- Be4Zn3B12 (Pm-3n): r2SCAN meta-GGA unit-cell volume 356.4 Å³, number of formula units Z 2